First-principles data

Pt2ZrO6 (space group P42/mnm); r2SCAN; conventional cell volume 208.8 Å³; number of atoms in the cell 18
trigonal Al$_{2}$In$_{4}$P$_{3}$Sb$_{3}$ (space group P3m1); PBEsol; conventional cell volume 337.3 Å³; number of atoms in the cell 12
Sm2Cu(SO4)2(TeO3)2 (space group P-1); r²SCAN+U; conventional cell volume (Z = 1) 290.0 Å³
BiSb3Te6 (space group Cm); PET-MAD-S 1.6+D3(BJ) (machine-learned potential); conventional cell volume (20 atoms) 668.5 Å³; volume per atom 33.42 Å³
L12 Al$_{3}$Sc; r2SCAN; conventional cell volume (4 atoms) 68.24 Å³
Ag2CuAsO4 (space group P1); r2SCAN; conventional cell volume 108.1 Å³; number of formula units Z 1; volume per atom 13.52 Å³
monoclinic AsRh$_{2}$Se$_{3}$ (space group P2$_{1}$); r²SCAN+rVV10; conventional cell volume (12 atoms) 214.7 Å³; volume per atom 17.89 Å³
W2HfTiO8 (space group Cmm2); PBE; conventional cell volume 279.5 Å³; number of atoms in the cell 24; volume per atom 11.64 Å³
SnGe3SeTe3 (space group Cm); PBE; conventional cell volume (16 atoms) 450.0 Å³
orthorhombic HfIrZr (space group Fmmm); r²SCAN+rVV10; conventional cell volume (24 atoms) 477.4 Å³
orthorhombic O$_{4}$PtU (space group Immm); r²SCAN+D4; conventional cell volume 181.1 Å³; number of atoms in the cell 12
monoclinic AgBr$_{6}$CuHgZn (space group C2); r²SCANh; conventional cell volume (Z = 2) 602.6 Å³; volume per atom 30.13 Å³